Computed values

Within DFT (r2SCAN), europium iridium oxide (Eu2Ir2O7) (Fd-3m, no. 227) is found to have a site-projected magnetic moment of Eu of 6.08 μB and a site-projected magnetic moment of Ir of 0.12 μB.
Holes in rubidium gold fluoride (RbAuF4) (I4/mcm, no. 140) was studied in r2SCAN+SOC (remark: The holes are so heavy that they may hop rather than move in bands, which the calculation assumes), where its thermopower at room temperature for a doping level of 1e+18 cm⁻³ equals 814 μV/K, its thermopower at room temperature for a doping level of 1e+19 cm⁻³ equals 615 μV/K, its thermopower at room temperature for a doping level of 1e+20 cm⁻³ equals 417 μV/K and its thermopower at room temperature for a doping level of 1e+21 cm⁻³ equals 218 μV/K.
lead cadmium uranium oxide (PbCd2UO6) (R-3, no. 148) was studied in DFT (r2SCAN), where its energy above hull (E_hull) equals 53 meV per atom, its cohesive energy (E_coh) equals 4.80 eV/atom, its theoretical density equals 8.21 g/cc and its energy of formation including the spin-orbit interaction equals -2.044 eV/atom.
Within hybrid DFT (HSE06), hafnium niobium nitride (HfNbN3) (Pnma, no. 62) is found to have a total magnetic moment per atom of 0.00 μB/atom.
Within DFT (r2SCAN), a (111)-oriented surface of tantalum tungsten boride (Ta3W2B) (Cmcm, no. 63) is found to have an electron work function of 4.77 eV.
I41/amd ZrSiO4(110) on Fm-3m MgO(100) was studied in r2SCAN+rVV10, where its work of separation equals 0.854 J/m², its shortest distance across the interface equals 2.09 Å and its interface dipole equals 1.21 eV.
Within DFT (r2SCAN), intermetallic Mg2Ir3Sn (R-3m, no. 166) is found to have a computed band gap with SOC of 0.00 eV.
Within DFT-PBEsol, SrCAs2 (R-3m, no. 166) is found to have a single-crystal elastic constant C44 of -1.38 GPa.
yttrium gallium oxide (Y3GaO) (Pm-3m, no. 221) was studied in DFT (r2SCAN), where its Y-4d N(E_F) per eV per Y atom equals 0.81, its Ga-4s N(E_F) per eV per Ga atom equals 0.005, its Ga-4p N(E_F) per eV per Ga atom equals 0.049 and its O-2p N(E_F) per eV per O atom equals 0.061.
ordered Ti3In0.5Ga0.5 (P-6m2, no. 187) (lattice parameters set to Ti6InBi values) was studied in MACE-MPA-0 (machine-learned potential) (remark: without LO-TO splitting), where its highest-frequency Γ mode without LO–TO splitting equals 188 cm^-1.
Within r2SCAN+rVV10, cesium sodium niobium bromide (Cs2NaNbBr6) (Fm-3m, no. 225) is found to have an energy above hull (E_hull) of 26 meV per atom, a cohesive energy (E_coh) of 3.47 eV/atom and a theoretical density of 4.33 g/cc.
orthorhombic Nb3B4(001)/cubic InP(110) was studied in r2SCAN+rVV10, where its shortest distance across the interface equals 2.03 Å and its interface dipole equals -0.92 eV.
intermetallic DyNi9In2 (P4/mbm, no. 127) was studied in DFT (r2SCAN), where its N(E_F) equals 0.77 per eV per atom.
Within r2SCAN with HSE06 band edges, a Te-on-S antisite (Te_S) in LaCuTeS (P21/c, no. 14) (in the growth environment that most promotes this defect) is found to have a midgap formation energy of 0.61 eV.
intermetallic ScNb2Al4 (I4/mmm, no. 139) was studied in DFT (r2SCAN), where its nearest-neighbour Al–Al distance equals 2.66 Å, its nearest-neighbour Nb–Nb distance equals 2.72 Å and its distance between the nearest scandium and aluminum atoms equals 2.90 Å.
Within DFT (r2SCAN), AgSO3F (P21, no. 4) is found to have an optical permittivity ε_opt of 2.64, an ionic dielectric constant of 3.32, an optical refractive index of 1.62, a birefringence Δn of 0.076, an optical reflectivity at photon energies below E_g of 0.056 and an electronic polarizability of 7.04 Å³ per formula unit.
Cu2InCl6 (C2/c) was studied in r2SCAN+U+rVV10, where its electric field gradient V_zz at Cu equals 3.67 ×10²¹ V/m², its electric field gradient asymmetry η at the copper nucleus equals 0.13, its Cu NQCC (absolute value) equals 19.5 MHz, its highest Cu NQR frequency equals 9.80 MHz, its electric field gradient V_zz at In equals 0.84 ×10²¹ V/m² and its electric field gradient asymmetry η at the indium nucleus equals 0.13.
intermetallic Ba2Rh3Bi4 (Fmmm, no. 69) was studied in r2SCAN+rVV10, where its net magnetization equals 0.038 T and its spin polarization of the density of states at the Fermi level equals 45 %.
The neutral P vacancy (V_P) in CoTi2O2(PO4)2 (P21/c, no. 14) (phosphorus-rich environment) was studied in r2SCAN+U, where its formation enthalpy equals 12.88 eV.
the 2D heterostructure PtSSe/Mo0.5W0.5S2 was studied in r2SCAN+rVV10 with HSE06 band edges (remark: this method failed a lab check: barrier for holes), where its valence band offset ΔE_v (positive if lower in the top layer) equals -0.019 eV.
ordered Sr0.75Ca0.25Si2 (R32, no. 155) was studied in DFT (r2SCAN) (remark: metallic, and in good metals electrons carry most of the heat), where its bulk/shear modulus ratio equals 1.99, its longitudinal wave velocity equals 5.82 km s⁻¹, its transverse sound velocity equals 3.19 km s⁻¹, its mean sound velocity v_m equals 3.56 km s⁻¹, its Debye temperature T_D equals 374 K and its minimal lattice thermal conductivity (k_min) equals 0.84 W/mK.
Within r2SCAN+rVV10 with HSE06 band edges, Zn(0001) in contact with rhombohedral oxyfluoride-type YOF(0001) is found to have an electron barrier height of 2.85 eV.
Sr(XeF2)3(PF6)2 (C2/m, no. 12) was studied in r2SCAN+rVV10 shifted to the HSE06 gap, where its long-wavelength index of refraction equals 1.54, its optical permittivity ε_opt equals 2.37, its n(589 nm) equals 1.56, its birefringence in the long-wavelength limit equals 0.125, its double refraction for 589 nm light equals 0.136 and its Abbe number (ν_d) equals 47.
Within r2SCAN+SOC, hafnium chromium phosphide (HfCrP) (Pnma, no. 62) is found to have an orbital contribution to the Hf magnetic moment with spins oriented along the c axis of -0.009 μB and an orbital moment per Hf atom (M ∥ a) of -0.005 μB.
Within hybrid DFT (HSE06), LiBr3 (R-3m) is found to have a computed direct gap E_g^dir of 2.36 eV, a computed band gap with SOC of 2.00 eV and a computed minimum vertical band gap in the presence of SOC of 2.18 eV.
Within r2SCAN with HSE06 band edges, Al replacing Ge (Al_Ge) in TiGeO4 (P21/c, no. 14) is found to have a no. of unpaired e⁻ (charge +1) of 0.00, a no. of unpaired e⁻ (charge 0) of 1 and a no. of unpaired e⁻ (charge -1) of 0.00.
GaSbCl6 (P21/c) was studied in r2SCAN+rVV10, where its energy above hull (E_hull) equals 0.0 meV per atom, its cohesive energy (E_coh) equals 2.95 eV/atom, its theoretical density equals 2.98 g/cc and its energy of formation including the spin-orbit interaction equals -1.236 eV/atom.
Within DFT (r2SCAN), zirconium cobalt carbide (Zr3CoC) (Cmcm, no. 63) is found to have a ρ × λ (worst axis) of 35.8 ×10⁻¹⁶ Ω m².
Rb2Ag2HgCl6 (R-3m) was studied in r2SCAN+rVV10, where its electron density-of-states effective mass equals 0.26 m_e, its effective conduction band density of states (300 K) equals 3.2e+18 per cm³, its spacing of the two lowest CBs equals 2.44 eV, its hole effective mass equals 1.8 m_e, its effective hole mass for density of states calculations equals 6.1 m_e and its valence band effective density of states N_v at room temperature equals 3.8e+20 per cm³.
Within DFT (r2SCAN), magnesium tin oxide (Mg2SnO4) (P-3m1, no. 164) is found to have a bulk modulus K of 112 GPa.
Within DFT (r2SCAN), ordered MgSe0.8Te0.2 (I4/mmm, no. 139) is found to have an average volume per atom of 21.7 Å³/atom.
Within r2SCAN+SOC, CB electrons in barium zinc germanide (BaZnGe) (P63/mmc, no. 194) (remark: The undoped crystal's own electrons and holes change the coefficient by 10 μV/K or more up to 10²¹ per cm³ at 300 K, up to 10²¹ at 600 K and up to 10²¹ at 900 K, and the second set's often at heavier doping and lower temperature too. Those values hang on the overlap, and on giving electrons and holes the same relaxation time. r2SCAN can close a real gap. HSE06 gives these bands no gap) is found to have a thermopower at 600 K for a doping level of 1e+18 cm⁻³ of -4 μV/K, a thermopower at 600 K for a doping level of 1e+19 cm⁻³ of -4 μV/K, a thermopower at 600 K for a doping level of 1e+20 cm⁻³ of -5 μV/K and a thermopower at 600 K for a doping level of 1e+21 cm⁻³ of -13 μV/K.